DFT results

r2SCAN meta-GGA run on cubic potassium scandium plutonium oxide (K2ScPuO6) in Fm-3m finished: average volume per atom = 13.9 Å^3/atom
r²SCAN+rVV10 run on triclinic CaI2·8H2O in P-1 finished: 2p orbital population per O atom (occupied states) = 5.0, VBM-referenced center of mass of the occupied O 2p partial DOS = -4.75 eV, 1s orbital population per H atom (occupied states) = 0.4, VBM-referenced center of mass of the occupied H 1s partial DOS = -7.58 eV, 5p orbital population per I atom (occupied states) = 5.6, VBM-referenced center of mass of the occupied I 5p partial DOS = -0.56 eV
r2SCAN meta-GGA run on rhombohedral lithium americium oxide (Li7AmO6) in R3 finished: spontaneous magnetization = 0.33 T
r²SCAN+rVV10 run on hexagonal La3AgGeTe7 in P63 finished: vibrational free energy at 50 K = 18 meV/atom, vibrational free energy at 100 K = 11 meV/atom, vibrational free energy at 200 K = -19 meV/atom, vibrational free energy at 298 K = -60 meV/atom, vibrational free energy at 600 K = -231 meV/atom, vibrational free energy at 1000 K = -518 meV/atom
r2SCAN meta-GGA run on orthorhombic Hf-Au-Sn compound Hf3Au4Sn4 in Pmn21 finished: average volume per atom = 22.5 Å^3/atom
r2SCAN meta-GGA run on AlPS4 in P222 finished: index of refraction for a-polarized light = 1.967, index of refraction for b-polarized light = 1.992, n_c = 1.897
r²SCAN+rVV10 run on AsSeS glass (atomic ratio As:Se:S = 26:69:5) (remark: a learned potential made the glass; its conductivities tend to be high) finished: k_min(300 K) in the Cahill-Pohl model = 0.24 W/(m K), Cahill minimum lattice thermal conductivity κ_min at high temperature = 0.24 W/(m K), longitudinal sound speed c_L = 2.01 km s⁻¹, transverse elastic wave velocity = 1.05 km s⁻¹
BEEF-vdW run on monoclinic cesium potassium silver antimonide (CsKAgSb) in P21/m, -1.2% (001) biaxial strain finished: average volume per atom = 40.3 Å^3/atom
r²SCAN with spin–orbit coupling run on triclinic C7H10BrNO4S in P-1 finished: spin splitting of the valence band = 0.00 meV, α (VB spin splitting) = 0.00 eV Å, spin-orbit-induced spin splitting in the conduction band = 0.00 meV, conduction band spin splitting parameter α_c = 0.00 eV Å
r2SCAN meta-GGA run on monoclinic barium chromium uranium sulfide (Ba2CrUS6) in C2/m finished: maximum sphere-projected spin moment = 2.67 μ_B
r²SCAN with the coupling to phonons run on Ba3Sn5 in Cmcm finished: r2SCAN Sommerfeld coefficient = 13.57 mJ/(mol K²)
r2SCAN meta-GGA run on tetragonal palladium gold antimonide (Pd7AuSb2) in I4/mmm finished: computed electronic band gap E_g with SOC included = 0.00 eV
r²SCAN+U run on monoclinic Ti4O3F9 in C2 finished: magnetization M = 0.06 μ_B/atom
r²SCAN+D4 run on monoclinic TaTe2 (20-1) surface in C2/m finished: vacuum work function = 4.88 eV
r2SCAN meta-GGA run on hexagonal Pm2O3, T = 300 K finished: Λ_median of heat-carrying phonons = 16 nm, median heat-carrier speed = 3.1 km s⁻¹, τ_median of heat-conducting phonons = 5.4 ps
r²SCAN+U run on tetragonal potassium manganese fluoride (K4Mn3F12) in I41/amd finished: hole eff. mass (ab plane) = 1.9 m0